First-principles data

[HSE] PrPS4 in I41/acd (remark: 4f levels left out): theoretical E_g^dir = 3.35 eV